Crystal  Symmetry  Method  Result
C24H22I6S6  No. 2  r2SCAN+rVV10 shifted to the HSE06 gap  photon energy at which the direct absorption coefficient reaches 10 μm⁻¹ 1.49 eV; ideal solar cell efficiency for a 0.5 μm thick absorber with direct absorption only 31.0 %
Sr2B2O5  P21/c  r2SCANh  calculated band-gap energy 5.82 eV